tetragonal MnAlSi [No. 107], (110) surface plane, spin-restricted by DFT-r2SCAN => electron work function 4.30 eV
cubic YbCu4Cd [No. 216], (110) surface plane, terminated by a half-occupied layer of Cu over YbCu2Cd by DFT-r2SCAN => electron work function 4.07 eV
ScNi4Si [Cmmm], (130) surface, no spin by DFT-r2SCAN => electron work function 4.51 eV
LaAu2Ag2 [I4/mmm], (100) surface, 6.0 Å film by DFT (LDA) => electron work function 3.93 eV
monoclinic Hf2Mo2C3 [No. 12], (101) surface plane by DFT-r2SCAN => electron work function 3.80 eV
orthorhombic Y6Ag5Tl [No. 65], (132) surface plane by DFT-r2SCAN => electron work function 3.46 eV
rhombohedral Ta14AuS2 [No. 148], (0001) surface plane, terminated by Ta3S over Ta by DFT-r2SCAN => electron work function 3.89 eV
Rh3Cu [P-6m2], (11-20) surface, 8.0 Å film by r2SCAN-L => electron work function 4.43 eV
orthorhombic CuIrSiS4 [No. 74], (101) surface plane, terminated by Cu over 3 S by DFT-r2SCAN => electron work function 6.05 eV
cubic Nb6Ni16Si7 [No. 225], (100) surface plane, terminated by Nb over 4 Ni by DFT-r2SCAN => electron work function 4.62 eV
monoclinic Zr8ON2 [No. 12], (100) surface plane by DFT-r2SCAN => electron work function 3.41 eV
tetragonal Y2ScMgO [No. 123], (001) surface plane, terminated by ScMg over Y2O by DFT-r2SCAN => electron work function 2.88 eV
CoCu3Al4 [P4/mmm], (104) surface by DFT-r2SCAN => electron work function 4.62 eV
cubic TaNi4Pd [No. 216], (110) surface plane, terminated by a half-occupied layer of Ni over TaNi2Pd by DFT-r2SCAN => electron work function 4.36 eV
NiAs-type NbS [P63/mmc], (10-11) surface, ending in Nb over S by DFT-r2SCAN => electron work function 3.54 eV
tetragonal YSc2AlC [No. 123], (100) surface plane, terminated by ScAl over YScC by DFT-r2SCAN => electron work function 3.20 eV